Simulation summary

r2SCAN+rVV10 run on Rb2MgSnSe4 (I-42m), 119Sn Mössbauer spectrum finished: δ_IS (Sn, rel. to CaSnO3 or SnO2) = 1.51 mm/s, Sn Mössbauer ΔE_Q = 0.31 mm/s, V_zz at the Sn nucleus = -3.68 ×10²¹ V/m², quadrupole asymmetry parameter for tin = 0.00
r²SCAN run on C2 Na1 O2 (P21/c), temperature: 300 K finished: phonon thermal conductivity = 1.4 W/(m·K), monoisotopic lattice thermal conductivity = 1.4 W/(m·K), κ_L at 100 nm grain size = 1.2 W/(m·K), thermal diffusivity due to phonons = 0.65 mm²/s, isochoric heat capacity per unit volume = 2.11 MJ/(m³ K)
AM05 run on Au1 Cr1 Zr2 (P4/mmm), lattice fixed to that of Zr2MoAu finished: density of states within about 0.2 eV of the Fermi energy = 1.042 states/eV per atom, average band velocity magnitude at E_F = 3.048 10⁵ m/s
EAM (force field) run on MoPt5 (Cmmm) finished: min. optical phonon freq. at Γ (imag. as negative) = 83.38 cm-1
r²SCAN run on Al1 Ga2 (P4/mmm) finished: magnitude of the Al quadrupole coupling constant = 0.735 MHz, frequency of the uppermost Al NQR line = 0.220 MHz
r2SCAN+rVV10 shifted to the HSE06 gap run on C10H8Cl2N2S2Si (P-1) finished: index of refraction at 589 nm for light polarized 37° from the c-axis = 1.90, refractive index n at 34° from [100] (λ = 589 nm) = 1.92, n(589 nm) at 38° from the b axis = 2.06
r²SCAN run on Ca7ScAs2 (R-3m) (remark: the magnetic order is undecided) finished: magnetization M = 0.10 Bohr magnetons per atom
r2SCAN+rVV10 run on Nb1 Ni3 Se5 (P21/m), treated as non-magnetic finished: density = 7.07 g/cm³, energy of cohesion = 4.40 eV atom⁻¹, density of states at the Fermi energy = 0.646 per eV per atom
GGA-PBEsol run on ZnTe (zinc telluride) (Pmmn) finished: min. optical phonon freq. at Γ (imag. as negative) = 31.40 cm-1, isotropic average of the lattice thermal conductivity tensor at 300 K = 2.775 W/(m·K), lattice thermal conductivity (κ_xx + κ_yy + κ_zz)/3 at 300 K with one isotope per element = 2.818 W/(m·K) [measured: ZnTe (F-43m): thermal conductivity = 0.18 W/(cm K) (300 K, lattice part)]
r²SCAN run on Co3 Fe4 (R3m) finished: lightness in the CIE L*a*b* color space = 79, CIELAB red-green coordinate a* = 0.00, CIELAB b* = 2, colour coordinate C* (CIELAB) = 2
r²SCAN run on monoclinic lanthanum disulfide finished: Fröhlich α (electrons) = 1.12, electron polaron stabilization energy = 35 meV, polaron mass for electrons = 0.54 m_0, Fröhlich α (holes) = 1.49, hole polaron binding energy = 48 meV, polaronic hole mass = 0.87 m_0
r²SCAN run on Cu5 Rh1 Sc6 (Cmmm) finished: Sc 3d projected DOS at the Fermi level (states/eV per Sc atom) = 0.76, Rh 4d projected DOS at the Fermi level (states/eV per Rh atom) = 0.22, Cu 3d projected DOS at the Fermi level (states/eV per Cu atom) = 0.12
r²SCAN run on Ni3Cu4Ge2 (P-62m) finished: reflectivity at 450 nm = 46 %, reflectivity at 550 nm = 54 %, reflectivity at 633 nm = 60 %, reflectivity at 650 nm = 62 %
r2SCAN+U run on B1 F5 V1 (C2/c) finished: θ_CW = -8.7 K
r²SCAN run on Ga4 Ru5 Ti1 (P4/mmm) finished: log-log slope of magnetic moment versus volume = 18.0, bulk modulus B = 226 GPa
a dielectric-dependent hybrid + SOC run on SrSnO3/BiAl0.25Sc0.75O3 on PrScO3(001) finished: valence band lineup (SrSnO3 measured from BiAl0.25Sc0.75O3) = -1.410 eV, calculated energy gap of SrSnO3 = 4.331 eV, calculated energy gap of BiAl0.25Sc0.75O3 = 3.201 eV